{"compound": "molybdite (MoO3)", "system": "Cu interstitial defect", "method": "HSE", "remark": "further charges may be stable", "E_ZPL (hole capture, initial charge +1) [eV]": 2.23, "lattice relaxation energy for hole capture by the +1 charge state [eV]": 1.08, "average phonon energy ⟨ħω⟩ for hole trapping at a defect of charge +1 [meV]": 67, "classical energy barrier for hole capture by multiphonon emission at charge +1 [eV]": 0.30, "vertical emission energy for radiative hole capture by the +1 state [eV]": 1.15, "emission FWHM at room temperature for hole capture in charge state +1 [eV]": 0.68}
{"compound": "CaF2", "space_group": "No. 62", "system": "O-on-F substitution, on the 4c site with fractional coordinates (0.48, 0.25, 0.84)", "method": "r²SCAN with HSE06 band edges", "zero-phonon energy for electron capture at a centre of charge 0 [eV]": 5.77, "reorganization energy for electron capture by the q = 0 defect [eV]": 2.05, "mean energy of the phonons coupled to electron capture by a center of charge 0 [meV]": 41, "lower bound to the Huang-Rhys S factor for electron capture at a centre in charge state 0": 49.6, "classical electron capture barrier for charge state 0 [eV]": 1.69, "emission maximum assuming radiative electron capture by a center of charge 0 [eV]": 3.72}
{"compound": "Hf2N2O", "space_group": "No. 1", "system": "O-site vacancy, on the 1a site, fractional coordinates 0.56, 0.03, 0.78", "method": "r²SCAN with HSE06 band edges", "remark": "further charges may be stable", "E_ZPL (hole capture, initial charge +1) [eV]": 1.63, "lattice relaxation energy for hole capture by the +1 charge state [eV]": 0.72, "average phonon energy ⟨ħω⟩ for hole trapping at a defect of charge +1 [meV]": 46, "lower limit on the Huang–Rhys factor for hole capture by a center of charge +1": 15.7, "classical energy barrier for hole capture by multiphonon emission at charge +1 [eV]": 0.29, "vertical emission energy for radiative hole capture by the +1 state [eV]": 0.92}
{"compound": "double perovskite InNbO6Sr2", "space_group": "No. 14", "system": "In on the Sr site", "method": "r²SCAN with HSE06 band edges", "E_ZPL (hole capture, initial charge -1) [eV]": 3.25, "lattice relaxation energy for hole capture by the -1 charge state [eV]": 1.14, "average phonon energy ⟨ħω⟩ for hole trapping at a defect of charge -1 [meV]": 43, "lower limit on the Huang–Rhys factor for hole capture by a center of charge -1": 26.3, "classical energy barrier for hole capture by multiphonon emission at charge -1 [eV]": 0.98, "vertical emission energy for radiative hole capture by the -1 state [eV]": 2.11}
{"compound": "CSi", "space_group": "No. 156", "system": "C-site vacancy, 1c site (2/3, 1/3, 0.95)", "method": "r²SCAN with HSE06 band edges", "E_ZPL (hole capture, initial charge +1) [eV]": 1.62, "lattice relaxation energy for hole capture by the +1 charge state [eV]": 0.62, "average phonon energy ⟨ħω⟩ for hole trapping at a defect of charge +1 [meV]": 61, "lower limit on the Huang–Rhys factor for hole capture by a center of charge +1": 10.1, "classical energy barrier for hole capture by multiphonon emission at charge +1 [eV]": 0.41, "vertical emission energy for radiative hole capture by the +1 state [eV]": 1.01}
{"compound": "alpha-Mg2O7V2", "system": "vanadium-site vacancy, 4e site (0.36, 0.74, 0.03)", "method": "r²SCAN with HSE06 band edges", "remark": "further charges may be stable", "E_ZPL (hole capture, initial charge -1) [eV]": 3.14, "lattice relaxation energy for hole capture by the -1 charge state [eV]": 1.32, "average phonon energy ⟨ħω⟩ for hole trapping at a defect of charge -1 [meV]": 66, "lower limit on the Huang–Rhys factor for hole capture by a center of charge -1": 19.9, "classical energy barrier for hole capture by multiphonon emission at charge -1 [eV]": 0.63, "vertical emission energy for radiative hole capture by the -1 state [eV]": 1.82}
{"compound": "Ca2Ta2O7", "space_group": "C2/m", "system": "Ti on Ta's site", "method": "r²SCAN with HSE06 band edges", "remark": "further charges may be stable", "zero-phonon energy for electron capture at a centre of charge 0 [eV]": 4.95, "reorganization energy for electron capture by the q = 0 defect [eV]": 1.03, "mean energy of the phonons coupled to electron capture by a center of charge 0 [meV]": 65, "lower bound to the Huang-Rhys S factor for electron capture at a centre in charge state 0": 15.9, "classical electron capture barrier for charge state 0 [eV]": 3.76, "emission maximum assuming radiative electron capture by a center of charge 0 [eV]": 3.93}
{"compound": "GeHf3O8", "space_group": "No. 121", "system": "Al-on-Hf substitution, Wyckoff position 4d (0, 0.5, 0.25)", "method": "r²SCAN with HSE06 band edges", "zero-phonon energy for electron capture at a centre of charge 0 [eV]": 5.48, "reorganization energy for electron capture by the q = 0 defect [eV]": 1.26, "mean energy of the phonons coupled to electron capture by a center of charge 0 [meV]": 49, "lower bound to the Huang-Rhys S factor for electron capture at a centre in charge state 0": 25.5, "classical electron capture barrier for charge state 0 [eV]": 3.56, "emission maximum assuming radiative electron capture by a center of charge 0 [eV]": 4.23}
{"compound": "CdSe5Zn4", "space_group": "No. 119", "system": "Se on the Cd site", "method": "r²SCAN with HSE06 band edges", "zero-phonon energy for electron capture at a centre of charge +1 [eV]": 1.62, "reorganization energy for electron capture by the q = +1 defect [eV]": 0.48, "mean energy of the phonons coupled to electron capture by a center of charge +1 [meV]": 19, "lower bound to the Huang-Rhys S factor for electron capture at a centre in charge state +1": 25.3, "classical electron capture barrier for charge state +1 [eV]": 0.67, "emission maximum assuming radiative electron capture by a center of charge +1 [eV]": 1.14}
{"compound": "C14H11LiO4", "space_group": "No. 2", "system": "H-site vacancy, 2i position, fractional coordinates 0.03, 0.44, 0.92", "method": "r²SCAN+rVV10 with HSE06 band edges", "E_ZPL (hole capture, initial charge -1) [eV]": 4.23, "lattice relaxation energy for hole capture by the -1 charge state [eV]": 0.56, "average phonon energy ⟨ħω⟩ for hole trapping at a defect of charge -1 [meV]": 122, "classical energy barrier for hole capture by multiphonon emission at charge -1 [eV]": 6.00, "vertical emission energy for radiative hole capture by the -1 state [eV]": 3.67, "emission FWHM at room temperature for hole capture in charge state -1 [eV]": 0.62}
{"compound": "Ag2MgS4Sn", "space_group": "No. 111", "system": "Sn on the Mg site", "method": "r²SCAN with HSE06 band edges", "remark": "further charges may be stable", "zero-phonon energy for electron capture at a centre of charge +2 [eV]": 0.82, "reorganization energy for electron capture by the q = +2 defect [eV]": 0.47, "mean energy of the phonons coupled to electron capture by a center of charge +2 [meV]": 28, "lower bound to the Huang-Rhys S factor for electron capture at a centre in charge state +2": 16.9, "classical electron capture barrier for charge state +2 [eV]": 0.07}
{"compound": "YAB (YAl3(BO3)4)", "space_group": "R32", "system": "Al on Y's site", "method": "r²SCAN with HSE06 band edges", "E_ZPL (hole capture, initial charge -1) [eV]": 6.12, "lattice relaxation energy for hole capture by the -1 charge state [eV]": 1.86, "average phonon energy ⟨ħω⟩ for hole trapping at a defect of charge -1 [meV]": 65, "lower limit on the Huang–Rhys factor for hole capture by a center of charge -1": 28.5, "classical energy barrier for hole capture by multiphonon emission at charge -1 [eV]": 2.44, "vertical emission energy for radiative hole capture by the -1 state [eV]": 4.26}
{"compound": "B2S4Sr", "space_group": "No. 14", "system": "native Sr interstitial", "method": "r²SCAN with HSE06 band edges", "remark": "further charges may be stable", "E_ZPL (hole capture, initial charge +1) [eV]": 2.47, "lattice relaxation energy for hole capture by the +1 charge state [eV]": 0.25, "average phonon energy ⟨ħω⟩ for hole trapping at a defect of charge +1 [meV]": 44, "classical energy barrier for hole capture by multiphonon emission at charge +1 [eV]": 4.93, "vertical emission energy for radiative hole capture by the +1 state [eV]": 2.22, "emission FWHM at room temperature for hole capture in charge state +1 [eV]": 0.30}
{"compound": "MgO6P2", "space_group": "No. 15", "system": "Cu-on-Mg substitution, on the 4c site with fractional coordinates (0.25, 0.25, 0)", "method": "r²SCAN with HSE06 band edges", "E_ZPL (hole capture, initial charge -1) [eV]": 4.63, "lattice relaxation energy for hole capture by the -1 charge state [eV]": 1.04, "average phonon energy ⟨ħω⟩ for hole trapping at a defect of charge -1 [meV]": 87, "lower limit on the Huang–Rhys factor for hole capture by a center of charge -1": 11.9, "classical energy barrier for hole capture by multiphonon emission at charge -1 [eV]": 3.11, "vertical emission energy for radiative hole capture by the -1 state [eV]": 3.60}
{"compound": "YGG (Ga5O12Y3)", "system": "Mg-on-Y substitution", "method": "r²SCAN with HSE06 band edges", "remark": "further charges may be stable", "zero-phonon energy for electron capture at a centre of charge 0 [eV]": 3.89, "reorganization energy for electron capture by the q = 0 defect [eV]": 1.24, "mean energy of the phonons coupled to electron capture by a center of charge 0 [meV]": 50, "lower bound to the Huang-Rhys S factor for electron capture at a centre in charge state 0": 24.7, "classical electron capture barrier for charge state 0 [eV]": 1.42, "emission maximum assuming radiative electron capture by a center of charge 0 [eV]": 2.65}
{"compound": "CdN8Na4U3", "space_group": "No. 166", "system": "U on the Cd site", "method": "r²SCAN with HSE06 band edges", "remark": "Its formation energy is below zero at every Fermi level, so either the crystal takes up this defect in bulk, or a competing phase that would limit it isn't listed", "zero-phonon energy for electron capture at a centre of charge +1 [eV]": 1.14}